Computed values

| Compound | Space group | Case | Method | Remark | Result |
|---|---|---|---|---|---|
| orthorhombic lead uranate | Pbcm, #57 | Tl substitutional on Pb (Tl_{Pb}), in the growth that favours it most | r²SCAN with HSE06 band edges | - | defect formation enthalpy with the Fermi energy at midgap 0.40 eV |
| monoclinic SrAs2O6 | C2/c, #15 | - | r²SCAN shifted to the HSE06 gap | - | direct absorption onset at α = 1 μm⁻¹ 5.16 eV; computed absorption threshold measured from the band-gap energy 0.30 eV; direct absorption onset at α = 10 μm⁻¹ 6.28 eV; coefficient of direct absorption for 589 nm light 0.00 per μm; ideal solar cell efficiency η (thickness L = 0.5 μm, direct absorption) 0.0 % |
| monoclinic hafnium(IV) oxide | - | S substitutional on O paired with a Lu substitutional on Hf (S_{O}–Lu_{Hf}) | r²SCAN | a level of Lu_Hf–S_O may be missing | (+3/+1) defect level above the top of the valence band 0.93 eV; (+1/-1) defect level above the top of the valence band 1.51 eV |
| monoclinic AgTa(PO4)2 | C2/m, #12 | - | r²SCAN | - | computed energy band gap 2.7 eV |